Computed values

C3 Ge1 Si4 (P-43m)
functional: DFT (PBE)
volume of the conventional unit cell: 103.6 Å³
number of formula units Z: 1

Bi1 O2 Sr2 Te3 Y1 (Cm)
functional: PET-MAD-S 1.6 (machine-learned potential)
unit cell volume (Z = 2): 504.9 Å³
volume per atom: 28.05 Å³